Computed values

ZnAu2F8 (P2_1/c, monoclinic) | r2SCAN+rVV10 | volume of the unit cell (22 atoms): 294.1 Å³
TaCoNiGa (F-43m, cubic) | DFT-PBEsol | volume of the unit cell (Z = 4): 203.9 Å³
RuCo3NiSi10 (Cm, monoclinic) | DFT-r2SCAN | volume of the unit cell (30 atoms): 391.0 Å³ | volume per atom: 13.03 Å³
PtPdSi (Amm2, orthorhombic) | DFT-PBEsol | volume of the unit cell (18 atoms): 254.4 Å³ | volume per atom: 14.13 Å³